DFT results

Calculations on rhombohedral CoAlO<sub>3</sub> in R-3 with r2SCAN+U yield a rigidity modulus of 161 GPa and a Young's modulus E of 401 GPa.
With DFT (r2SCAN), we obtain for tetragonal Y<sub>5</sub>Pt<sub>2</sub>As in I4/mcm a rigidity modulus of 22.7 GPa, a Young's modulus E of 61.8 GPa, a Poisson's ratio of 0.36, a calculated density of 7.72 g/cm3, a K of 74.7 GPa and a Ranganathan–Ostoja-Starzewski anisotropy index of 3.8.
Calculations on KPN2 in I-42d with DFT (r2SCAN) yield a rigidity modulus of 66.3 GPa, a Young's modulus E of 174 GPa, a Poisson's ratio of 0.31, a calculated density of 3.29 g/cm3, a K of 150 GPa and a Ranganathan–Ostoja-Starzewski anisotropy index of 0.67.
With DFT (r2SCAN), we obtain for monoclinic Sc<sub>6</sub>As<sub>3</sub>P<sub>2</sub>Se in C2/m a rigidity modulus of 66.5 GPa, a Young's modulus E of 162 GPa, a Poisson's ratio of 0.22, a calculated density of 4.42 g/cm3, a K of 95.3 GPa and a Ranganathan–Ostoja-Starzewski anisotropy index of 0.29.